First-principles data

K2Li2NpO4 [C2/m], 237Np Mössbauer spectrum
functional: r2SCAN
isomer shift against NpAl2 (Np): -8 mm/s

Cs2Np2S5 [Cmce], 237Np Mössbauer spectrum
functional: r2SCAN+rVV10
isomer shift against NpAl2 (Np): 1 mm/s

orthorhombic NpAm₂N₄ [Pbam], Mössbauer hyperfine parameters of 237Np
functional: r2SCAN
isomer shift against NpAl2 (Np): -46 mm/s

orthorhombic CsScNpS₅ [Cmcm], Mössbauer hyperfine parameters of 237Np
functional: r2SCAN+rVV10
isomer shift against NpAl2 (Np): 1 mm/s

monoclinic LiAc₂NpS₆ [P2₁/c], Mössbauer hyperfine parameters of 237Np
functional: r2SCAN
isomer shift against NpAl2 (Np): -22 mm/s

monoclinic Rb₂MnNp₂Te₆ [C2/m], Mössbauer hyperfine parameters of 237Np
functional: r2SCAN+rVV10
isomer shift against NpAl2 (Np): 10 mm/s

orthorhombic Ba₂BeNpS₅ [Cmc2₁], Mössbauer hyperfine parameters of 237Np
functional: r2SCAN+rVV10
isomer shift against NpAl2 (Np): -3 mm/s

monoclinic Na₂CeNpS₄ [P2/m], Mössbauer hyperfine parameters of 237Np
functional: r2SCAN
isomer shift against NpAl2 (Np): 22 mm/s

monoclinic Ag₂Sc₂NpS₆ [C2/m], Mössbauer hyperfine parameters of 237Np
functional: r2SCAN
isomer shift against NpAl2 (Np): -2 mm/s

NpGa2 [P6/mmm], 237Np Mössbauer spectrum
functional: r2SCAN
isomer shift against NpAl2 (Np): 18 mm/s

Cs3Bi3NpSe8 [R-3m], 237Np Mössbauer spectrum
functional: r2SCAN+rVV10
isomer shift against NpAl2 (Np): -2 mm/s